formula	symmetry	system	functional	result
cubic GaP(110) deposited on rhombohedral Y6WO12(01-12)	-	-	r²SCAN+rVV10 with HSE06 band edges	VBO (film relative to the substrate) 1.84 eV; CBO (film relative to the substrate) -0.37 eV
Ca2BiGaO6	P21/c	electrons	r²SCAN+SOC	max. power factor/τ (T = 300 K) 3.2 ×10¹⁰ W/(m K² s); max. power factor/τ (T = 600 K) 8.8 ×10¹⁰ W/(m K² s); max. power factor/τ (T = 900 K) 16 ×10¹⁰ W/(m K² s)
Pnma Sb2Se3(101) on I4/mmm Ba2ZrO4(001)	-	-	r²SCAN+rVV10 with HSE06 band edges	VBO (film relative to the substrate) -0.10 eV; CBO (film relative to the substrate) -3.37 eV
Cu1 Ge2 In3 La3	P-62m, No. 189	-	r2SCAN	interband contribution to ε2 at 3 eV 16; interband contribution to ε2 at 5 eV 6.5
Hf1 K2 Li2 Se4	C2/m, No. 12	(010) surface plane, 4.0 Å slab	PET-MAD-S 1.6 (machine-learned potential)	surface energy 0.33 J/m²
Pd1 Pt7 Si2	I4/mmm, No. 139	-	r2SCAN	bulk elastic modulus 232 GPa
Ni4 Sb4 Ti3	I-42m, No. 121	at T = 600 K	r2SCAN	phonon frequency below which 50% of the heat is carried for a grain size of 100 nm 68 1/cm; phonon frequency below which 90% of the heat is carried for a grain size of 100 nm 142 1/cm
C1 Ge1 V2	P63/mmc, No. 194	-	rev-vdW-DF2	magnetic moment per atom 0.00 μB per atom